* CaNb4O8 (Cm): r2SCAN elastic constant (C11) 304 GPa, elastic constant (C12) 119 GPa, elastic constant (C13) 117 GPa, elastic constant (C22) 322 GPa, elastic constant (C23) 114 GPa, elastic constant (C33) 294 GPa
* CdAl2O4 (Imma), (001) plane strained biaxially by +1.5%: HSE06 lattice constant a 5.882 Å, lattice constant b 6.126 Å, lattice constant c 8.310 Å, density 5.110 g/cm³, mean distance to the nearest neighbour 1.886 Å, shortest distance from Al to its first shell of neighbours 1.792 Å